Computed values

Crystal & Space group & Theory & Harmonic heat capacity at 298 K by r2SCAN [J/(mol K)] \\
\hline
copper cadmium tin telluride (Cu$_2$CdSnTe$_4$) & I-42m & r²SCAN, harmonic, at constant volume & 193.6 \\